First-principles data

Crystal	Space group	Theory	Reflectance (λ = 450 nm) [%]	Reflectance (λ = 550 nm) [%]	Reflectance (λ = 633 nm) [%]	Reflectance (λ = 650 nm) [%]
Sc2ZnIn2	Amm2	r2SCAN	48	48	49	49